{"formula": "P63/mmc Re(10-10) on P-1 HfZrO4(110) [baddeleyite (110)]", "xc": "r2SCAN+rVV10", "remark": "this method failed a lab check: work of separation", "work of separation [J m⁻²]": 2.03}
{"formula": "Pm-3m VRh3(110) on Pnma YScO3(100)", "xc": "r2SCAN+rVV10", "remark": "this method failed a lab check: work of separation", "work of separation [J m⁻²]": 2.50}
{"formula": "hexagonal LiPd (10-10)/orthorhombic Ir3Si4 (100) interface", "xc": "r2SCAN+rVV10", "work of separation [J m⁻²]": 3.37, "shortest nearest-neighbor distance across the interface [Å]": 2.32, "contact potential difference Φ(LiPd) − Φ(Ir3Si4) [eV]": -0.0786}
{"formula": "P-3m1 Ba3MgNb2O9(11-20) on F-43m CdS(110)", "xc": "r2SCAN+rVV10", "work of separation [J m⁻²]": 0.907, "shortest nearest-neighbor distance across the interface [Å]": 2.23, "interface dipole potential step ΔV [eV]": -1.01}
{"formula": "orthorhombic Nb3B4 (001)/hexagonal titanium (0001) interface, fit 3", "xc": "r2SCAN+rVV10", "work of separation [J m⁻²]": 4.66, "shortest nearest-neighbor distance across the interface [Å]": 2.61, "contact potential difference Φ(Nb3B4) − Φ(Ti) [eV]": -0.793}
{"formula": "orthorhombic germanium monosulfide (100)/monoclinic calcium titanium silicate (100) interface", "xc": "r2SCAN+rVV10", "work of separation [J m⁻²]": 0.45, "shortest nearest-neighbor distance across the interface [Å]": 2.16, "interface dipole potential step ΔV [eV]": 0.50}
{"formula": "cubic barium stannate (100)/cubic cadmium sulfide (100) interface, fit 2", "xc": "r2SCAN+rVV10", "work of separation [J m⁻²]": 1.33, "shortest nearest-neighbor distance across the interface [Å]": 2.32, "interface dipole potential step ΔV [eV]": -0.282}
{"formula": "Pm-3m LaAlO3(110) on Pm-3m TlCl(110)", "xc": "r2SCAN+rVV10", "work of separation [J m⁻²]": 0.94, "shortest nearest-neighbor distance across the interface [Å]": 2.72, "interface dipole potential step ΔV [eV]": 0.62}